Task: estimate the DFT (PBEsol) result for rhombohedral CaNbN₂ (calcium niobium nitride) (space group R3̄m).
Answer: intrinsic (phonon-limited) resistivity along the easy transport direction at 300 K 57.42 uOhm cm, electrical resistivity anisotropy ratio (max/min) 1.60, phonon-limited electrical resistivity at 77 K from the Ziman formula 9.00 uOhm cm, relative temperature coefficient of the electron-phonon resistivity, d(ln ρ)/dT, at 300 K 0.40 % per K, Drude transport lifetime τtr at T = 300 K 2.9 fs and plasma frequency (PBEsol) 5.05 eV

Q: What does DFT (PBEsol) give for LiPd2In (space group I4/mmm)?
A: The intrinsic (phonon-limited) resistivity along the easy transport direction at 300 K is 2.85 uOhm cm, the electrical resistivity anisotropy ratio (max/min) is 2.13 and the square-wire resistivity ρ (w = 8 nm, T = 300 K) is 10.7 uOhm cm.

Task: estimate the DFT (PBEsol) result for cubic La₃BeCl₃ (lanthanum beryllium chloride) (space group Pm3̄m).
Answer: intrinsic (phonon-limited) resistivity along the easy transport direction at 300 K 60.12 uOhm cm, electrical resistivity anisotropy ratio (max/min) 1.00, phonon-limited electrical resistivity at 77 K from the Ziman formula 10.39 uOhm cm, relative temperature coefficient of the electron-phonon resistivity, d(ln ρ)/dT, at 300 K 0.37 % per K, Drude transport lifetime τtr at T = 300 K 27.0 fs and plasma frequency (PBEsol) 1.74 eV

Task: estimate the r2SCAN meta-GGA result for cubic PdBi₂ intermetallic (space group Fm3̄m).
Answer: intrinsic (phonon-limited) resistivity along the easy transport direction at 300 K 11.47 uOhm cm, electrical resistivity anisotropy ratio (max/min) 1.00, phonon contribution to the resistivity at 77 K (Ziman formula, r2SCAN meta-GGA) 2.51 uOhm cm, temperature coefficient of resistivity (TCR) due to electron-phonon scattering at 300 K, calculated with r2SCAN 0.341 % per K, Drude mean free time of electrons at 300 K from the r2SCAN functional 12.7 fs and intraband plasma energy at the r2SCAN level 5.80 eV

Q: What does DFT (PBEsol) give for rhombohedral Ti₂CN (space group R3̄m)?
A: The intrinsic (phonon-limited) resistivity along the easy transport direction at 300 K is 11.74 uOhm cm, the electrical resistivity anisotropy ratio (max/min) is 1.02, the phonon-limited electrical resistivity at 77 K from the Ziman formula is 0.48 uOhm cm, the relative temperature coefficient of the electron-phonon resistivity, d(ln ρ)/dT, at 300 K is 0.508 % per K, the Drude transport lifetime τtr at T = 300 K is 10.5 fs and the plasma frequency (PBEsol) is 6.28 eV.

Q: What does r2SCAN meta-GGA give for NiAs-type IrSb?
A: The intrinsic (phonon-limited) resistivity along the easy transport direction at 300 K is 20.47 uOhm cm, the electrical resistivity anisotropy ratio (max/min) is 1.43, the phonon contribution to the resistivity at 77 K (Ziman formula, r2SCAN meta-GGA) is 4.98 uOhm cm, the temperature coefficient of resistivity (TCR) due to electron-phonon scattering at 300 K, calculated with r2SCAN is 0.342 % per K, the Drude mean free time of electrons at 300 K from the r2SCAN functional is 4.7 fs and the intraband plasma energy at the r2SCAN level is 6.73 eV.

Task: estimate the DFT (PBEsol) result for hexagonal NiPdSi (nickel palladium silicide) (space group P6̄2m).
Answer: intrinsic (phonon-limited) resistivity along the easy transport direction at 300 K 16.54 uOhm cm, electrical resistivity anisotropy ratio (max/min) 1.22, phonon-limited electrical resistivity at 77 K from the Ziman formula 3.12 uOhm cm, relative temperature coefficient of the electron-phonon resistivity, d(ln ρ)/dT, at 300 K 0.37 % per K, Drude transport lifetime τtr at T = 300 K 19.1 fs and plasma frequency (PBEsol) 3.69 eV

Task: estimate the r2SCAN meta-GGA result for Y2Ni2Ga (space group Immm).
Answer: intrinsic (phonon-limited) resistivity along the easy transport direction at 300 K 18.50 uOhm cm